Calculated properties

At the r2SCAN+U level, NaMn4FeW2O12 (P1, triclinic) (remark: the magnetic order is undecided) shows a total magnetic moment per formula unit of 15.0 μB.
According to r2SCAN, FeNi2Pt (I4/mmm, tetragonal) has a total magnetic moment per formula unit of 5.06 μB.
At the MVS level, CaBe2Ge2-type TbIr2Si2 (remark: other calculations of this phase find no net moment) shows a total magnetic moment per formula unit of 6.25 μB.
At the PBE level, BaMg4Ge2 (P4_2/mnm, tetragonal) shows a total magnetic moment per formula unit of 0.00 μB.
According to HISS, NdTlS2 (R-3m, rhombohedral) (remark: other calculations of this phase find no net moment) has a total magnetic moment per formula unit of 3.0 μB.
At the r2SCAN level, BaLa2Ga2As4 (R-3m) shows a total magnetic moment per formula unit of 0.00 μB.
At the r2SCAN+rVV10 level, Co(NH2)2 (Ibam, orthorhombic) shows a total magnetic moment per formula unit of 0.00 μB.
At the r2SCAN+rVV10 level, LuBiSnO6 (P2/c, monoclinic) shows a total magnetic moment per formula unit of 0.00 μB.
According to r2SCAN, Mg5Nb4O15 (P1, triclinic) has a total magnetic moment per formula unit of 0.00 μB.
At the r2SCAN+rVV10 level, RaCd2P2 (P-3m1, trigonal) shows a total magnetic moment per formula unit of 0.00 μB.
At the LDA level, MoReS4 (P-6m2, hexagonal) shows a total magnetic moment per formula unit of 0.00 μB.
According to r2SCANh, KGdTe4 (P4/nbm) (remark: other calculations of this phase find no net moment) has a total magnetic moment per formula unit of 7.00 μB.
According to r2SCAN, Ho2CoGa8 (P4/mmm, tetragonal) (remark: 4f moments left out) has a total magnetic moment per formula unit of 0.00 μB.
According to PBE, hexagonal YPdAl (P-62m) has a total magnetic moment per formula unit of 0.00 μB.
At the r2SCAN level, Sc2TaN3 (C2/m, monoclinic) shows a total magnetic moment per formula unit of 0.00 μB.
At the r2SCAN+U level, NdAc3Fe4O12 (P4_2/mmc, tetragonal) (remark: 4f moments left out) shows a total magnetic moment per formula unit of 0.00 μB.